DFT results

Rb2Li3InS4 (Ibam) by DFT (r2SCAN) → total spin moment 0.00 μB per formula unit
Sc₂CoIn (Cmmm) by DFT (PBEsol) → magnetic moment per formula unit 0.42 μB
La(OH)Se (P2₁/m) by DFT (r2SCAN) → magnetic moment 0.00 μB/formula unit
Sr₃Cu₂As₂F₂ (R3̄m) by DFT (r2SCAN) → total moment μ_tot 0.00 μB per formula unit
Nb₄VSe₈ (P6₃/mmc) by hybrid DFT (HSE06) (remark: other calculations of this phase find no net moment) → magnetic moment per formula unit 2.01 μB
Li₃OsAl₂ (P4/nmm) by DFT (r2SCAN) → total spin moment 0.00 μB per formula unit
Co₂SeO₄F₂ (C2/c) by PBE+U → net magnetic moment 0.00 μB/formula unit
V4FeS8 (F-43m) by SCAN → magnetic moment 10.02 μB per formula unit
W₂CrFe (Fm3̄m) by DFT-LDA (remark: another spin order may be lower) → net magnetic moment 1.57 μB/formula unit
BaMoP2O8 (P-3m1) by DFT (PBEsol) (remark: another spin order may be lower) → magnetic moment 2.00 μB per formula unit
CrAgSe₄ (P2/m) by DFT (PBEsol) → magnetic moment 0.00 μB per formula unit
GaHf₃N₂ (P6₃/mmc) by r2SCAN+rVV10 → net magnetic moment 0.00 μB per formula unit